First-principles data

We ran r2SCAN on SrFeAsH (P4/nmm, No. 129) (remark: or more) and found that its hole mass in the heaviest direction is 50 mₑ.